Simulation summary

| compound | symmetry | functional | magnetic anisotropy constant K (PBEsol, self-consistent) [MJ/m³] | magnetic anisotropy energy per magnetic site calculated self-consistently with PBEsol [meV] |
|---|---|---|---|---|
| CsCr2OsO6 | P6322 | PBEsol with spin-orbit coupling, self-consistent | 7.85 | 2.694 |